DFT results

Calculations on Rb3AsF6 [R3] with DFT-r2SCAN yield an enthalpy of formation of -2.7 eV atom⁻¹.

Calculations on Bi<sub>2</sub>S<sub>4</sub>Sr [Pnma, #62] with r2SCAN+rVV10 yield an atomic volume of 26 Å^3/atom.

With DFT-r2SCAN, we obtain for GaO<sub>7</sub>SbY<sub>2</sub> [Imma, #74] a root-mean-square displacement of yttrium atoms along a at 298 K of 0.066 Å, a r.m.s. amplitude of vibration of yttrium parallel to the b axis at 298 K of 0.087 Å, a root mean square atomic displacement (Y, ∥ c, 298 K) of 0.082 Å, a root-mean-square displacement of gallium atoms along a at 298 K of 0.060 Å, a r.m.s. amplitude of vibration of gallium parallel to the b axis at 298 K of 0.060 Å and a root mean square atomic displacement (Ga, ∥ c, 298 K) of 0.059 Å.

With PET-OMat-S (machine-learned potential), we obtain for CdHgS<sub>3</sub>Zn [Pmm2, #25] a softest optical mode frequency at q = 0 (negative if unstable) of 26.78 cm-1, an isotropic average of the lattice thermal conductivity tensor at 300 K of 2.014 W/(m K) and a directionally averaged lattice thermal conductivity at 300 K without isotope scattering of 2.043 W/(m K).

With DFT-r2SCAN, we obtain for anduoite (ruthenium diarsenide) a Ru 4d electron count per atom (filled states) of 7.4, a DOS-weighted average of E − E<sub>VBM</sub> over occupied Ru 4d states of -2.30 eV, an As 4s electron count per atom (filled states) of 1.6, a DOS-weighted average of E − E<sub>VBM</sub> over occupied As 4s states of -10.83 eV, an As 4p electron count per atom (filled states) of 3.3 and a DOS-weighted average of E − E<sub>VBM</sub> over occupied As 4p states of -3.33 eV.

Calculations on P42/mnm CrO2(100) on Ia-3 Y2O3(110) with r2SCAN+rVV10 with HSE06 band edges (remark: this method failed a lab check: a barrier's change between two metals on one substrate) yield an n-type SBH of 3.34 eV and a p-type SBH of 2.34 eV.

Calculations on F<sub>6</sub>HgTl [P-1, #2] with rVV10 yield an average DOS within approximately ±0.2 eV of the Fermi level of 0.622 states/eV per atom, a G<sub>Hill</sub> of 9.20 GPa, a Young's modulus (Voigt–Reuss–Hill average) of 25.06 GPa and a ν<sub>VRH</sub> of 0.361.

Calculations on Mn5Co6As [Immm] with DFT-r2SCAN yield a Fermi-level density of states of 0.57 per eV per atom.

Calculations on CdMo6S8 [R-3] with DFT-r2SCAN yield a bare Drude plasma energy of 1.75 eV, a lowest bare plasma energy over all polarisations of 1.67 eV, a lowest bulk plasmon energy of 21.99 eV, a solar absorptance of an opaque sample of 59 %, a luminous transmittance of a 10 nm thick film of 31 % and a width of the photon-energy range with hyperbolic dispersion of 0.00 eV.

Calculations on InMg<sub>4</sub>Pt<sub>2</sub>Si [P-6m2, #187] with DFT-r2SCAN yield a Bader volume averaged over Mg sites of 6.5 Å³, a Bader volume averaged over Pt sites of 37.6 Å³, a Bader volume averaged over In sites of 22.8 Å³ and a Bader volume averaged over Si sites of 22.5 Å³.

Calculations on orthorhombic Mo₃ReS₄Se₄ [No. 44] with rVV10 yield an average DOS within approximately ±0.4 eV of the Fermi level of 0.261 states/eV per atom.

With r2SCAN shifted to the HSE06 gap, we obtain for F<sub>7</sub>HgTlZr [Cmcm, #63] a refractive index n along [100] at λ = 589 nm of 1.67, a RI at 589 nm (along b) of 1.67 and a refractive index n<sub>c</sub> at 589 nm of 1.65.

With DFT-r2SCAN, we obtain for O<sub>7</sub>Rb<sub>6</sub>Si<sub>2</sub> [P2<sub>1</sub>/c, #14] a dimensionless Fröhlich coupling strength for electrons of 3.47, a conduction-band polaron binding energy of 134 meV, an effective mass of the electron polaron of 0.94 m₀, a Frohlich coupling strength for holes of 10.6 and an average energy of the polar longitudinal-optic modes of 37 meV.

With PET-OMat-S (machine-learned potential), we obtain for ordered Sc<sub>0.5</sub>In<sub>0.5</sub>N [P3m1, #156] an atomic volume of 15 Å^3/atom.

Calculations on rock-salt TaC [Fm-3m] with optB86b-vdW yield an enthalpy of formation of -0.7 eV atom⁻¹. In the lab, TaC (Fm-3m) shows a formation enthalpy of -144.1 kJ/mol (298 K).

With r2SCAN+rVV10, we obtain for Sr2CaPd4Bi3 [P-4m2] a Bader volume averaged over Sr sites of 20.8 Å³, a Bader volume averaged over Ca sites of 14.4 Å³, a Bader volume averaged over Pd sites of 26.0 Å³ and a Bader volume averaged over Bi sites of 30.7 Å³.

With PBEsol+DMFT, we obtain for Co<sub>2</sub>HfIn<sub>2</sub>Ir<sub>2</sub>Zr [P-4m2, #115] (-2.4% biaxial strain in the (001) plane, other dimensions held) a maximum PM-phase persistent d-shell moment of 0.720 Bohr magnetons, a largest instantaneous d-electron local moment of 1.517 Bohr magnetons and a quasiparticle mass renormalisation of 2.211.

Calculations on a magnesium-site vacancy (V<sub>Mg</sub>) in hexagonal magnesium boron nitride (site 4f at 1/3 2/3 0.12) with r2SCAN with HSE06 band edges yield an emission FWHM at 300 K for hole capture in charge state -2 of 0.45 eV.

Calculations on iron pyrite (FeS<sub>2</sub>) with revPBE yield an optical dielectric constant of 20.4. Experiment gives it an electronic permittivity of 19.8 (298 K).

Calculations on Rh8Pt3 [C2/m] with DFT-r2SCAN yield a lightness (L*) of 92, an a* of 0.00, a b* coordinate in CIELAB colour space of 3 and a CIELAB chroma of 3.

With DFT-r2SCAN, we obtain for the S<sub>2</sub>Sb<sub>5</sub>Se<sub>5</sub>(100) surface [C2/m, #12] (19.7 Å film) an average DOS within approximately ±0.2 eV of the Fermi level of 0.302 states/eV per atom.

Calculations on Ga<sub>2</sub>Mg<sub>8</sub>Zn [Immm, #71] with DFT-r2SCAN yield an atomic volume of 20 Å^3/atom.

Calculations on a cadmium-site vacancy (V<sub>Cd</sub>) in AgCd<sub>2</sub>InS<sub>4</sub> [I-42m, #121] with DFT-HSE06 (remark: further charges may be stable) yield an ε(0/2+) − E<sub>v</sub> of 0.40 eV, an E<sub>c</sub> − ε(0/2+) of 1.36 eV, an ε(2−/0) − E<sub>v</sub> of 0.75 eV and an E<sub>c</sub> − ε(2−/0) of 1.01 eV.

With r2SCAN+U+rVV10, we obtain for AgCl<sub>9</sub>Cs<sub>3</sub>Mn<sub>2</sub> [P-3m1, #164] an on-site magnetic moment m_Ag of -0.19 Bohr magnetons and an on-site magnetic moment m_Mn of 4.31 Bohr magnetons.